crystal; space group; theory; result; expt.
Rh4SnSi3; Pm; DFT (r2SCAN); "E above hull 95 meV atom⁻¹; cohesive energy (E_coh) 5.56 eV per atom; DOS at EF 0.45 per eV per atom; bare linear specific-heat coefficient γb 8.40 mJ/(mol K²); density ρ 8.51 g/cm^3; formation energy E_f calculated with spin–orbit coupling (SOC) -0.676 eV per atom"; -
Ta₇Mo; No. 65; DFT (r2SCAN); "E above hull 17 meV atom⁻¹; cohesive energy (E_coh) 7.72 eV per atom; DOS at EF 1.10 per eV per atom; bare linear specific-heat coefficient γb 20.80 mJ/(mol K²); density ρ 15.97 g/cm^3; formation energy E_f calculated with spin–orbit coupling (SOC) -0.053 eV per atom"; -
VCrCoPt; No. 47; DFT (r2SCAN); "E above hull 115 meV atom⁻¹; cohesive energy (E_coh) 4.87 eV per atom; DOS at EF 0.89 per eV per atom; bare linear specific-heat coefficient γb 8.36 mJ/(mol K²); density ρ 11.09 g/cm^3; formation energy E_f calculated with spin–orbit coupling (SOC) -0.224 eV per atom"; -
LaNi₅Cu₇; No. 44; DFT (r2SCAN); "E above hull 43 meV atom⁻¹; cohesive energy (E_coh) 4.25 eV per atom; DOS at EF 0.58 per eV per atom; bare linear specific-heat coefficient γb 17.8 mJ/(mol K²); density ρ 8.79 g/cm^3"; -
CaPd2Bi3; Pmc21; r²SCAN+rVV10; "E above hull 60 meV atom⁻¹; cohesive energy (E_coh) 3.59 eV per atom; DOS at EF 0.37 per eV per atom; bare linear specific-heat coefficient γb 5.22 mJ/(mol K²); density ρ 10.1 g/cm^3; formation energy E_f calculated with spin–orbit coupling (SOC) -0.439 eV per atom"; -
K3Na2CuF9; P21/m; DFT (r2SCAN); "E above hull 44 meV atom⁻¹; cohesive energy (E_coh) 3.59 eV per atom; DOS at EF 0.43 per eV per atom; bare linear specific-heat coefficient γb 15.3 mJ/(mol K²); density ρ 3.07 g/cm^3"; -
HfCoRuGa; F-43m; DFT (r2SCAN); "E above hull 18 meV atom⁻¹; cohesive energy (E_coh) 5.60 eV per atom; DOS at EF 0.08 per eV per atom; bare linear specific-heat coefficient γb 0.72 mJ/(mol K²); density ρ 11.89 g/cm^3; formation energy E_f calculated with spin–orbit coupling (SOC) -0.545 eV per atom"; -
Y₆Pd₅Cu; No. 65; DFT (r2SCAN); "E above hull 36 meV atom⁻¹; cohesive energy (E_coh) 4.87 eV per atom; DOS at EF 0.60 per eV per atom; bare linear specific-heat coefficient γb 16.9 mJ/(mol K²); density ρ 7.33 g/cm^3"; -
Ca₂PdPt₃Zn₄; No. 115; DFT (r2SCAN); "E above hull 35 meV atom⁻¹; cohesive energy (E_coh) 3.86 eV per atom; DOS at EF 0.32 per eV per atom; bare linear specific-heat coefficient γb 7.6 mJ/(mol K²); density ρ 9.33 g/cm^3; formation energy E_f calculated with spin–orbit coupling (SOC) -0.718 eV per atom"; -
LiCuNpO4; Imma; r²SCAN+U; "E above hull 145 meV atom⁻¹; DOS at EF 0.04 per eV per atom; bare linear specific-heat coefficient γb 0.63 mJ/(mol K²); density ρ 6.91 g/cm^3; Fermi-level density of states g(EF) in the presence of SOC 0.14 per eV per atom"; -
Sc5Fe2Te2; Cmcm; DFT (r2SCAN); "E above hull 63 meV atom⁻¹; cohesive energy (E_coh) 4.39 eV per atom; DOS at EF 0.43 per eV per atom; bare linear specific-heat coefficient γb 9.18 mJ/(mol K²); density ρ 5.10 g/cm^3; formation energy E_f calculated with spin–orbit coupling (SOC) -0.604 eV per atom"; -
ordered LaMg₀.₂₅Zn₀.₇₅; No. 47; DFT (r2SCAN); "E above hull 16 meV atom⁻¹; cohesive energy (E_coh) 3.00 eV per atom; DOS at EF 1.03 per eV per atom; bare linear specific-heat coefficient γb 4.84 mJ/(mol K²); density ρ 5.85 g/cm^3"; -
MoCrRh₄; No. 38; DFT (r2SCAN); "E above hull 57 meV atom⁻¹; cohesive energy (E_coh) 5.31 eV per atom; DOS at EF 0.89 per eV per atom; bare linear specific-heat coefficient γb 12.60 mJ/(mol K²); density ρ 11.17 g/cm^3"; -
SrCa₂Zn₂; No. 65; DFT (r2SCAN); "E above hull 11 meV atom⁻¹; cohesive energy (E_coh) 1.97 eV per atom; DOS at EF 0.78 per eV per atom; bare linear specific-heat coefficient γb 9.20 mJ/(mol K²); density ρ 3.12 g/cm^3"; -
SrPt₂Zn₅; No. 71; DFT (r2SCAN); "E above hull 68 meV atom⁻¹; cohesive energy (E_coh) 3.07 eV per atom; DOS at EF 0.42 per eV per atom; bare linear specific-heat coefficient γb 7.92 mJ/(mol K²); density ρ 8.96 g/cm^3; formation energy E_f calculated with spin–orbit coupling (SOC) -0.488 eV per atom"; -
CaLaMn2O6; Pmn21; r²SCAN+U; "E above hull 0.0 meV atom⁻¹; DOS at EF 0.13 per eV per atom; bare linear specific-heat coefficient γb 3.1 mJ/(mol K²); density ρ 5.68 g/cm^3"; La0.5Ca0.5MnO3 (alloy, orthorhombic perovskite, Pnma): density 5.69 g/cm³ (powder XRD Rietveld)
Sc4ZrAl5; P4/mmm; DFT (r2SCAN); "E above hull 46 meV atom⁻¹; cohesive energy (E_coh) 4.42 eV per atom; DOS at EF 0.49 per eV per atom; bare linear specific-heat coefficient γb 11.6 mJ/(mol K²); density ρ 3.52 g/cm^3"; -
CrW₂Se₄S₂; No. 7; r²SCAN+rVV10; "E above hull 111 meV atom⁻¹; cohesive energy (E_coh) 4.80 eV per atom; DOS at EF 0.22 per eV per atom; bare linear specific-heat coefficient γb 4.59 mJ/(mol K²); density ρ 7.58 g/cm^3; formation energy E_f calculated with spin–orbit coupling (SOC) -0.616 eV per atom"; -
YMg₄Ag₂; No. 136; DFT (r2SCAN); "E above hull 31 meV atom⁻¹; cohesive energy (E_coh) 2.55 eV per atom; DOS at EF 0.54 per eV per atom; bare linear specific-heat coefficient γb 8.89 mJ/(mol K²); density ρ 4.35 g/cm^3"; -
Ti₂V₂Mo₃; No. 166; DFT (r2SCAN); "E above hull 38 meV atom⁻¹; cohesive energy (E_coh) 5.16 eV per atom; DOS at EF 0.93 per eV per atom; bare linear specific-heat coefficient γb 15.26 mJ/(mol K²); density ρ 7.53 g/cm^3"; -
EuGdSe2; R-3m; r²SCAN+rVV10; "E above hull 1 meV atom⁻¹; cohesive energy (E_coh) 5.23 eV per atom; DOS at EF 0.42 per eV per atom; bare linear specific-heat coefficient γb 3.92 mJ/(mol K²); density ρ 7.51 g/cm^3"; -
NiCu2Al3; Cmmm; DFT (r2SCAN); "E above hull 57 meV atom⁻¹; cohesive energy (E_coh) 4.23 eV per atom; DOS at EF 0.15 per eV per atom; bare linear specific-heat coefficient γb 2.16 mJ/(mol K²); density ρ 5.89 g/cm^3"; -
TiFeIrIn; No. 216; DFT (r2SCAN); "E above hull 132 meV atom⁻¹; cohesive energy (E_coh) 5.08 eV per atom; DOS at EF 0.53 per eV per atom; bare linear specific-heat coefficient γb 5.04 mJ/(mol K²); density ρ 11.13 g/cm^3; formation energy E_f calculated with spin–orbit coupling (SOC) -0.361 eV per atom"; -
Rh₇Ga; No. 225; DFT (r2SCAN); "E above hull 2 meV atom⁻¹; cohesive energy (E_coh) 5.30 eV per atom; DOS at EF 0.91 per eV per atom; bare linear specific-heat coefficient γb 17.20 mJ/(mol K²); density ρ 11.95 g/cm^3"; -
La₈MgCo₂; No. 12; DFT (r2SCAN); "E above hull 84 meV atom⁻¹; cohesive energy (E_coh) 3.85 eV per atom; DOS at EF 0.95 per eV per atom; bare linear specific-heat coefficient γb 24.8 mJ/(mol K²); density ρ 5.95 g/cm^3"; -
Ba₆Sr₂Mg; No. 12; DFT (r2SCAN); "E above hull 15 meV atom⁻¹; cohesive energy (E_coh) 1.97 eV per atom; DOS at EF 0.69 per eV per atom; bare linear specific-heat coefficient γb 14.67 mJ/(mol K²); density ρ 3.18 g/cm^3"; -
V5WCr4; P4/mmm; DFT (r2SCAN); "E above hull 40 meV atom⁻¹; cohesive energy (E_coh) 4.51 eV per atom; DOS at EF 0.90 per eV per atom; bare linear specific-heat coefficient γb 21.2 mJ/(mol K²); density ρ 8.19 g/cm^3; formation energy E_f calculated with spin–orbit coupling (SOC) 0.020 eV per atom"; -
Ce₃Pr₄PmN₈; No. 166; DFT (r2SCAN); "E above hull 2 meV atom⁻¹; DOS at EF 0.52 per eV per atom; bare linear specific-heat coefficient γb 19.7 mJ/(mol K²); density ρ 7.59 g/cm^3; total magnetic moment without the 4f contributions of Pr and Pm 0.00 μB per formula unit"; -
La₂NiAg; No. 11; DFT (r2SCAN); "E above hull 4 meV atom⁻¹; cohesive energy (E_coh) 4.11 eV per atom; DOS at EF 0.85 per eV per atom; bare linear specific-heat coefficient γb 7.96 mJ/(mol K²); density ρ 7.12 g/cm^3"; -
Sc3Zn7Ga2; R-3m; DFT (r2SCAN); "E above hull 117 meV atom⁻¹; cohesive energy (E_coh) 2.67 eV per atom; DOS at EF 0.60 per eV per atom; bare linear specific-heat coefficient γb 17.0 mJ/(mol K²); density ρ 6.18 g/cm^3"; -
SrMg₂Si₂; No. 139; DFT (r2SCAN); "E above hull 0.0 meV atom⁻¹; cohesive energy (E_coh) 3.29 eV per atom; DOS at EF 0.22 per eV per atom; bare linear specific-heat coefficient γb 2.60 mJ/(mol K²); density ρ 2.83 g/cm^3"; -
Tl₂Zn₂PuTe₄; No. 12; r²SCAN+rVV10; "E above hull 75 meV atom⁻¹; cohesive energy (E_coh) 3.05 eV per atom; DOS at EF 0.39 per eV per atom; bare linear specific-heat coefficient γb 8.19 mJ/(mol K²); density ρ 7.71 g/cm^3; formation energy E_f calculated with spin–orbit coupling (SOC) -0.577 eV per atom"; -